First-principles data

Task: estimate the r2SCAN meta-GGA result for the (100) facet of baddeleyite-type NbON (space group P2_1/c) (terminated by O over Nb).
Answer: specific surface energy 1.32 J/m²

Task: estimate the r2SCAN meta-GGA result for the (130) facet of tetragonal SrIr4B4 (strontium iridium boride) (space group P4_2/n).
Answer: specific surface energy 1.54 J/m²